{"formula": "monoclinic RhAsS₄", "sg": "C2/m", "case": "electrons", "xc": "r²SCAN+SOC", "remark": "The undoped crystal's own electrons and holes change the coefficient by 10 μV/K or more up to 10¹⁹ per cm³ at 900 K, and the second set's often at heavier doping and lower temperature too. Those values hang on the gap, and on giving electrons and holes the same relaxation time. r2SCAN usually makes a gap too narrow. HSE06 gives these bands a gap of 1.41 eV", "largest ratio of power factor to scattering time at room temperature with a thermopower of at least 100 μV/K in magnitude [×10¹⁰ W/(m K² s)]": 5.0}
{"formula": "Cs3Mg2Cl7", "sg": "I4/mmm", "case": "electrons", "xc": "HSE06+SOC", "peak τ-scaled power factor σS²/τ at room temperature [×10¹⁰ W/(m K² s)]": 2.8, "peak τ-scaled power factor σS²/τ at 600 K [×10¹⁰ W/(m K² s)]": 7.1, "peak τ-scaled power factor σS²/τ at 900 K [×10¹⁰ W/(m K² s)]": 11}
{"formula": "monoclinic La₂YInO₆", "sg": "P2₁/c", "case": "holes", "xc": "HSE06+SOC", "peak τ-scaled power factor σS²/τ at room temperature [×10¹⁰ W/(m K² s)]": 19}
{"formula": "monoclinic Y₅ScN₆", "sg": "C2/m", "case": "holes", "xc": "r²SCAN+SOC", "remark": "The undoped crystal's own electrons and holes change the coefficient by 10 μV/K or more up to 10¹⁸ per cm³ at 600 K and up to 10¹⁹ at 900 K, and the second set's often at heavier doping and lower temperature too. Those values, of which some even have their sign reversed, hang on the gap, and on giving electrons and holes the same relaxation time. r2SCAN usually makes a gap too narrow. HSE06 gives these bands a gap of 1.05 eV", "largest ratio of power factor to scattering time at 600 K with a thermopower of at least 100 μV/K in magnitude [×10¹⁰ W/(m K² s)]": 36}
{"formula": "tetragonal AgZn₂GaS₄", "sg": "I4̄2m", "case": "electrons", "xc": "HSE06+SOC", "peak τ-scaled power factor σS²/τ at room temperature [×10¹⁰ W/(m K² s)]": 1.8, "peak τ-scaled power factor σS²/τ at 600 K [×10¹⁰ W/(m K² s)]": 4.9, "peak τ-scaled power factor σS²/τ at 900 K [×10¹⁰ W/(m K² s)]": 8.8}
{"formula": "rhombohedral B₆As (boron subarsenide)", "sg": "R3̄m", "case": "electrons", "xc": "r²SCAN+SOC", "peak τ-scaled power factor σS²/τ at room temperature [×10¹⁰ W/(m K² s)]": 11, "peak τ-scaled power factor σS²/τ at 600 K [×10¹⁰ W/(m K² s)]": 34, "peak τ-scaled power factor σS²/τ at 900 K [×10¹⁰ W/(m K² s)]": 63}
{"formula": "hexagonal LuGaO₃", "sg": "P6₃cm", "case": "holes", "xc": "r²SCAN+SOC", "remark": "The holes are so heavy that they may hop rather than move in bands, which the calculation assumes", "peak τ-scaled power factor σS²/τ at room temperature [×10¹⁰ W/(m K² s)]": 8.1, "peak τ-scaled power factor σS²/τ at 600 K [×10¹⁰ W/(m K² s)]": 11, "peak τ-scaled power factor σS²/τ at 900 K [×10¹⁰ W/(m K² s)]": 10}
{"formula": "orthorhombic Ag₂CdSnSe₂S₂", "sg": "Fmm2", "case": "electrons", "xc": "r²SCAN+SOC", "remark": "The undoped crystal's own electrons and holes change the coefficient by 10 μV/K or more up to 10¹⁸ per cm³ at 600 K and up to 10¹⁹ at 900 K, and the second set's often at heavier doping and lower temperature too. Those values hang on the gap, and on giving electrons and holes the same relaxation time. r2SCAN usually makes a gap too narrow. HSE06 gives these bands a gap of 0.91 eV", "peak τ-scaled power factor σS²/τ at room temperature [×10¹⁰ W/(m K² s)]": 1.1, "peak τ-scaled power factor σS²/τ at 600 K [×10¹⁰ W/(m K² s)]": 3.1, "peak τ-scaled power factor σS²/τ at 900 K [×10¹⁰ W/(m K² s)]": 5.8}